Compound  Space group  Method  Remark  Result
Fe2CoPdPt4  P4mm  r2SCAN meta-GGA  -  log moment slope with log volume 0.35; hydrostatic bulk modulus 220 GPa
Ti8CN2  C2/m  r2SCAN meta-GGA  -  log moment slope with log volume 13.5; hydrostatic bulk modulus 161 GPa
Sc2Co3Ru  P6_3/mmc  r2SCAN meta-GGA  -  log moment slope with log volume 1.23
ZrNi4In  F-43m  r2SCAN meta-GGA  -  log moment slope with log volume 9.32; hydrostatic bulk modulus 179 GPa
Ti3VFe4  P4/mmm  r2SCAN meta-GGA  -  log moment slope with log volume 3.08; hydrostatic bulk modulus 106 GPa
YZrFe6B4  Pmmm  r2SCAN meta-GGA  -  log moment slope with log volume 1.71; hydrostatic bulk modulus 191 GPa
PbCo(SeO3)2  Pna2_1  r2SCAN+U  -  log moment slope with log volume 0.00; hydrostatic bulk modulus 56.6 GPa
Ba3MgIr2O9  P6_3/mmc  r2SCAN meta-GGA  -  log moment slope with log volume 0.72; hydrostatic bulk modulus 121 GPa
Ti3Mn3Ge2Si  P-62m  r2SCAN meta-GGA  -  log moment slope with log volume 1.32; hydrostatic bulk modulus 119 GPa
Ho3CrB7  Cmcm  r2SCAN meta-GGA  4f moments left out  log moment slope with log volume 1.33; hydrostatic bulk modulus 171 GPa
FeInCr2O8  C2/m  r2SCAN+U  -  log moment slope with log volume 0.05; hydrostatic bulk modulus 81.6 GPa
Ti2Co3Al  Cmmm  r2SCAN meta-GGA  -  log moment slope with log volume 2.03; hydrostatic bulk modulus 172 GPa